Computed values

| formula | theory | shortest distance across [Å] | interface dipole [eV] |
|---|---|---|---|
| Cu(110)/tetragonal HfO2(100) junction, lattice match 2 | r2SCAN+rVV10 | 1.98 | 1.54 |
| NiAl(111)/Mg4Nb2O9(0001) junction | r2SCAN+rVV10 | 1.95 | 2.52 |
| ZrN(100)/ZnSe2(100) junction | r2SCAN+rVV10 | 2.51 | -3.19 |
| SrSn2As2(0001)/GaP(110) junction | r2SCAN+rVV10 | 2.76 | -0.80 |